Calculations on C15 HfCo2 (Fd-3m) with PBE0 (remark: in its own antiferromagnetic order) yield a total magnetic moment of 0.00 μB/formula unit.
With r2SCAN+U, we obtain for BeMn3O4 (I-42m) a total magnetic moment of 0.00 μB/formula unit.
Calculations on Fe5Pd4Pt (P4/mmm) with WC (remark: another spin order may be lower) yield a total magnetic moment of 16.43 μB/formula unit.
Calculations on RuCuZn2 (Pm-3m) with r2SCAN (remark: another spin order may be lower) yield a total magnetic moment of 0.59 μB/formula unit.
Calculations on KNO (P2_1/m) with r2SCAN yield a total magnetic moment of 0.00 μB/formula unit.
Calculations on FeZnSb2 (P-3m1) with PBE (remark: other calculations of this phase find no net moment) yield a total magnetic moment of 1.03 μB/formula unit.
Calculations on K2Pd2In (P21/m) with r2SCAN yield a total magnetic moment of 0.00 μB/formula unit.
Calculations on Ti7Fe9Al2 (P-3m1) with r2SCAN (remark: the magnetic order is undecided) yield a total magnetic moment of 1.23 μB/formula unit.